Calculated properties

At the r2SCAN level, alpha-MnS (Fm-3m) shows a formation energy of -1.08 eV per atom. Measurements on it find a formation enthalpy of -51.2 kcal/mol (α, 298 K). At the r2SCAN+U+rVV10 level, CoMn2O6 (C2/m) shows an energy above hull of 120 meV/atom and a density of 4.75 g/cm³.